{"compound": "monoclinic LiBa3RhO6", "space_group": "C2/c", "method": "HSE06", "calculated minimum direct energy gap [eV]": 1.41}
{"compound": "monoclinic YBiO4", "space_group": "P2/c", "system": "Y vacancy, at the chemical potentials of the host's decomposition phases", "method": "r2SCAN with HSE06 band edges", "defect formation energy of the +2 charge state for E_F at the valence band edge [eV]": 2.10, "defect formation energy of the +1 charge state for E_F at the valence band edge [eV]": 3.10, "defect formation energy of the -1 charge state for E_F at the valence band edge [eV]": 5.90, "defect formation energy of the -2 charge state for E_F at the valence band edge [eV]": 8.22, "defect formation energy of the -3 charge state for E_F at the valence band edge [eV]": 9.86}
{"compound": "Ir2S3", "space_group": "Pbcn", "system": "Ir vacancy, in the growth that favours it most", "method": "r2SCAN with HSE06 band edges", "remark": "further charges may be stable", "ΔH_f (E_F = E_VBM + E_g/2) [eV]": 1.81}
{"compound": "SrLaSbTe", "space_group": "R3m", "method": "r2SCAN+rVV10", "calculated minimum direct energy gap [eV]": 1.20, "calculated electronic band gap E_g with SOC included [eV]": 0.55}
{"compound": "Pd2GaAl8", "space_group": "C2/m", "method": "r2SCAN", "plasma energy ħω_p [eV]": 4.67, "rms Fermi velocity ⟨v_F²⟩^(1/2) [×10⁵ m/s]": 7.82, "ρλ [×10⁻¹⁶ Ω m²]": 19.0, "lowest Drude plasma frequency [eV]": 4.13, "max. plasma freq. [eV]": 5.37, "resistivity × MFP along the best axis [×10⁻¹⁶ Ω m²]": 15.2}
{"compound": "Ta5W4Mn", "space_group": "P4/mmm", "method": "r2SCAN", "avg. Bader vol. (Ta) [Å³]": 14.7, "avg. Bader vol. (W) [Å³]": 18.7, "avg. Bader vol. (Mn) [Å³]": 14.5}
{"compound": "trigonal (H3O)2HfF6", "space_group": "P-3m1", "method": "r2SCAN+rVV10", "E_hull [meV/atom]": 55, "cohesive energy of the solid [eV per atom]": 4.36, "density [g/cc]": 2.96, "formation energy E_f calculated with spin–orbit coupling (SOC) [eV per atom]": -2.245}
{"compound": "amorphous C61B25H14 at 2.478 g/cm³", "method": "r2SCAN+rVV10", "remark": "a learned potential made the glass; this method failed its lab check; its conductivities tend to be low", "Allen-Feldman thermal conductivity at 600 K [W/mK]": 2.45}
{"compound": "trigonal La6MgSn2S14", "space_group": "P3", "method": "r2SCAN", "elastic stiffness constant C15 [GPa]": 1.4}
{"compound": "hexagonal La3CuSnSe7", "space_group": "P63", "system": "N-for-Se substitution, Wyckoff position 2b at (1/3, 2/3, 0.19), growth conditions that minimize the defect formation energy", "method": "r2SCAN+rVV10 with HSE06 band edges", "remark": "further charges may be stable", "ΔH_f (E_F = E_VBM + E_g/2) [eV]": 2.46}
{"compound": "tetragonal BaIrCuGa2", "space_group": "P4/mmm", "method": "r2SCAN", "density of states at the Fermi energy [per eV per atom]": 0.30}
{"compound": "trigonal V2MoSe4S2", "space_group": "P3m1", "method": "r2SCAN+rVV10", "electron occupation of the 3p subshell per sulfur atom": 4.3, "normalized first moment of the occupied S 3p projected density of states about the VBM [eV]": -3.86}